{"formula": "(010) monoclinic AgMgInSe₃ surface", "sg": "Cm", "xc": "the study of adsorption in HSE06+D4 (starting from r²SCAN+rVV10's structures)", "HSE06-D4 adsorption energy of CO [eV]": -0.55}